1. Al4 Y1 (Imma): r2SCAN volume 18.9 Å³ per atom
2. As1 Sc2 Se1 (P6$_{3}$/mmc): r2SCAN volume 20.6 Å³ per atom
3. TaSeO5 (P1), holes: HSE06 with spin–orbit coupling (remark: The holes are so heavy that they may hop rather than move in bands, which the calculation assumes) (S²σ/τ)_max at T = 300 K 7.3 ×10¹⁰ W/(m K² s), (S²σ/τ)_max at T = 600 K 7.8 ×10¹⁰ W/(m K² s), (S²σ/τ)_max at T = 900 K 7.4 ×10¹⁰ W/(m K² s)
4. P1 Se2 Sn1 (P2$_{1}$/m): HSE06 (remark: doubtful: it includes the strain energy of another functional's geometry) ΔE$_{f}$ -0.06 eV atom⁻¹
5. I1 Mn1 O2 Sr1 (Cmcm), at T = 300 K: r2SCAN+U Λ$_{median}$ of heat-carrying phonons 12 nm, median speed of heat-carrying phonons 2.7 km/s, median phonon lifetime (heat-carrying modes) 2.9 ps
6. Cr1 Na1 O8 S2 (P$\bar{3}$): r2SCAN+U effective mass of conduction electrons within the a–b plane 30 m0
7. As2 Si1 Zr6 (P$\bar{6}$2m): PET-OMAD-S (machine-learned potential) ΔE$_{f}$ -0.95 eV atom⁻¹
8. MgIn$_{2}$S$_{4}$ (magnesium indium sulfide) (Fd$\bar{3}$m), $\mathrm{V_{Mg}}$ center: HSE06 (2+/2-) transition level above the valence band 1.20 eV, (2+/2-) transition level below the conduction band 1.55 eV
9. Co1 Cu1 Mg2 N2 (Pmmm): r2SCAN magnetic moment 0.00 μB/atom
10. GaP$_{0.067}$N$_{0.933}$ (P6$_{3}$mc), random-alloy phase: r2SCAN mean nearest-neighbour Ga–N distance 1.96 Å, mean nearest-neighbour Ga–P distance 2.22 Å
11. Al1 La2 N1 Y1 (P4/mmm): r2SCAN+rVV10 stiffness coefficient c$_{11}$ 155 GPa, stiffness coefficient c$_{12}$ 26.8 GPa, stiffness coefficient c$_{13}$ 45.2 GPa, stiffness coefficient c$_{33}$ 150 GPa, stiffness coefficient c$_{44}$ 55.4 GPa, stiffness coefficient c$_{66}$ 34.6 GPa
12. Mg3Se2S (Cc), (010) surface, ending in Mg2Se2 over Mg2SeS and, on the other side, ending in Mg2SeS over Mg2SeS: r2SCAN+rVV10 surface energy averaged over both terminations 0.67 J m-2, average isotropic surface stress (positive = tensile) 0.1 N/m
13. N3 Sr1 W1 (C2/m), temperature: 300, grain: 20: r2SCAN κ$_{ph}$ ∥ c (300 K, BTE, r2SCAN) 7.47 W m⁻¹ K⁻¹
14. B2 Se4 Sr1 (R$\bar{3}$): r2SCAN+rVV10 modulus of rigidity 9.7 GPa, elastic modulus 26.0 GPa, Poisson ratio (ν) 0.35, crystal density 3.98 g cm⁻³, bulk modulus 23.5 GPa, Ranganathan–Ostoja-Starzewski anisotropy index 6.0
15. B2 La1 Ni8 Zr1 (P6/mmm), $\mathrm{V_{B}}^{0}$ center, relative to the pure elements, supercell of 36 atoms: r2SCAN E$_{f}$ 1.13 eV
16. CsKScBiSe4 (P2/m): HSE06 theoretical electronic band gap 2.22 eV
17. C1 Re2 (P6$_{3}$/mmc): r2SCAN stiffness coefficient c$_{11}$ 768 GPa, stiffness coefficient c$_{12}$ 235 GPa, stiffness coefficient c$_{13}$ 211 GPa, stiffness coefficient c$_{33}$ 996 GPa, stiffness coefficient c$_{44}$ 266 GPa
18. Ag3 Ca1 Ga2 (Cmmm), ε$_{biax}$ = -2% in the (001) plane: MS2 DOS within ~0.2 eV of E$_{F}$ 0.315 states/eV per atom
19. Sc2TeSe2 (Immm): r2SCAN+rVV10 modulus of rigidity 31.9 GPa, elastic modulus 78.6 GPa, Poisson ratio (ν) 0.23, crystal density 4.70 g cm⁻³, bulk modulus 46.1 GPa, Ranganathan–Ostoja-Starzewski anisotropy index 0.79
20. diamond (carbon), $\mathrm{As_{C}}$-$\mathrm{Be_{C}}$ complex: HSE06 (+/0) donor level above the valence band 1.62 eV, (+/0) donor level below the conduction band 3.69 eV, (0/-) acceptor level above the valence band 2.10 eV, (0/-) acceptor level below the conduction band 3.21 eV
21. Ag2 O4 Sc1 Y1 (R$\bar{3}$m), spin-unpolarized: r2SCAN crystal density 5.67 g cm⁻³, cohesive energy E$_{c}$ 5.60 eV atom⁻¹
22. GaPO$_{4}$(0001) (P3$_{1}$21) on MgPdF$_{6}$(0001) (R$\bar{3}$): r2SCAN+rVV10 ideal work of separation 1.71 J m-2, shortest nearest-neighbor distance across the interface 1.90 Å, interfacial dipole energy 1.27 eV
23. Ag1 As1 Ba1 Se3 (P2$_{1}$/m): r2SCAN0 theoretical electronic band gap 1.42 eV
24. Bi1 O3 Y1 (R3c): r2SCAN largest longitudinal piezoelectric stress constant 3.87 C/m2, max. longitudinal piezo coefficient d 93.4 pC/N, largest shear piezoelectric strain coefficient 169 pC/N, magnitude of d$_{h}$ 54.5 pC/N, longitudinal piezoelectric g constant maximised over direction 166 mV m/N, highest electromechanical coupling constant K² (thickness mode) 51.1 %
25. Co1 Rh1 Sn1 Ti1 (F$\bar{4}$3m): r2SCAN volume-specific absorption cross-section σ$_{abs}$/V of a small sphere in H₂O (400–700 nm) 7.2 μm²/μm³, volume-specific absorption cross-section σ$_{abs}$/V of a small sphere in H₂O (700–1350 nm) 2.5 μm²/μm³
26. Li2ZnSnSe4 (Pc): r2SCAN E_above_hull 0.0 meV/atom, cohesive energy E$_{c}$ 3.20 eV atom⁻¹, crystal density 4.28 g cm⁻³, formation energy per atom including spin-orbit coupling -0.949 eV atom⁻¹ [measured: density = 4.362 g/cm³ (monoclinic, calculated from X-ray cell)]
27. Bi1 In1 S5 Sr2 (Cmc2$_{1}$): HSE06 high-frequency dielectric constant ε$_{∞}$ 6.34, refractive index n 2.52, birefringence 0.195, electronic zero-frequency reflectivity R(0) 0.186, electronic polarisability 34.3 Å³ per formula unit
28. Ag1 Ca1 Mg1 Y1 (F$\bar{4}$3m), +1.2% [110] uniaxial strain: HSE06 lowest q = 0 optical phonon frequency ν$_{opt}$ (minus sign if imaginary) 64.77 cm⁻¹
29. Sr0.5Pb0.5SnO3/SrSn0.5Ti0.5O3 on Sr0.5Pb0.5SnO3(001): a dielectric-dependent hybrid with spin–orbit coupling (remark: this method failed a lab check: barrier for electrons) electron barrier from Sr$_{0.5}$Pb$_{0.5}$SnO$_{3}$ into SrSn$_{0.5}$Ti$_{0.5}$O$_{3}$ 0.986 eV
30. Au6Sn2Si (P21/c): r2SCAN volume 20.2 Å³ per atom
31. FeZrO4 (Pc): r2SCAN+U maximum local magnetic moment 3.88 Bohr magnetons, magnetic polarization J 0.00 T, ferromagnetic stabilization energy relative to the lowest competing magnetic order -223 meV per magnetic atom
32. Mn1 S4 V1 (C2/m): r2SCAN with spin–orbit coupling m$_{orb}$(V) for M ∥ b -0.020 Bohr magnetons